DFT results

compound & symmetry & case & method & result \\
\hline
V$_{2}$Si$_{2}$O$_{7}$ & Fd$\bar{3}$m & - & r2SCAN+U & average Bader charge of V 1.97 e; average Bader charge of Si 3.35 e; average Bader charge of O -1.52 e \\
Sr$_{3}$Ru$_{2}$Sn$_{7}$ & Cmmm & - & r2SCAN meta-GGA & DOS(E$_{F}$) (with SOC) 0.60 per eV per atom \\
Ti$_{2}$PbC & P6$_{3}$/mmc & - & r2SCAN meta-GGA & one-dimensional rms displacement of Ti atoms at 0 K 0.040 angstrom; one-dimensional rms displacement of Pb atoms at 0 K 0.031 angstrom; one-dimensional rms displacement of C atoms at 0 K 0.053 angstrom \\
ZrNbN$_{2}$(10$\bar{1}$0) slab & P6$_{3}$/mmc & - & r2SCAN meta-GGA & work function φ 3.3 eV \\
Sc2MgPd2 & Immm & - & r2SCAN meta-GGA & Mg NQCC (absolute value) 13.3 MHz; frequency of the uppermost Mg NQR line 3.81 MHz; electric field gradient V$_{zz}$ at Pd 9.85 ×10²¹ V/m²; EFG asymmetry parameter η at the Pd site 0.56; Pd NQCC (absolute value) 157 MHz; frequency of the uppermost Pd NQR line 44.7 MHz \\
LiTaRuSi & F$\bar{4}$3m & - & DFT (PBEsol) & lowest zone-center optical phonon frequency (negative if imaginary) 213.1 cm^-1; ⟨ε$_{∞}$⟩ 21.22; isotropic average of the lattice thermal conductivity tensor at 300 K 28.42 W m-1 K-1; mean κ$_{lat}$ of the monoisotopic crystal at T = 300 K 29.29 W m-1 K-1; static refractive index n(0) averaged over directions 4.606; linear birefringence (e-ray index minus o-ray index) 0.000 \\
BaZrSi2O7 & P21/c & at 600 K & r2SCAN meta-GGA & phonon frequency at which cumulative κ$_{lat}$ reaches 50% of the total 48 cm^-1; phonon frequency at which cumulative κ$_{lat}$ reaches 90% of the total 203 cm^-1 \\
MnSnI$_{4}$ & C2/m & - & r2SCAN+U+rVV10 & energy above hull (E$_{hull}$) 16 meV/atom; ρ 5.02 g/cm^3; formation enthalpy with spin-orbit coupling -0.650 eV/atom \\
YbNbO4 & C2/c & - & r2SCAN shifted to the HSE06 gap & n (E ∥ b, λ = 589 nm) 1.99; refractive index n at 54° from [100] (λ = 589 nm) 2.01; n at 589 nm along the indicatrix axis 12° from the crystallographic c axis 2.07 \\
Cu14Hg3Si7Se24 & P1 & - & r2SCANh & calculated E$_{g}$ (with SOC) 0.68 eV; ρ 5.71 g/cm^3; energy relative to competing phases 49 meV/atom \\
matlockite-type bismuth oxide bromide & - & -4.5% biaxial strain in the (001) plane, other dimensions held & r2SCAN+D3(BJ) & electron effective mass m* 0.37 m_e \\
TiNb$_{3}$CN$_{3}$ & Pm$\bar{3}$m & S$_{C}$ defect, 1 in 4 & HSE06 hybrid DFT & density of electronic states g(E) within roughly 0.4 eV on either side of the Fermi level 0.324 states/eV per atom \\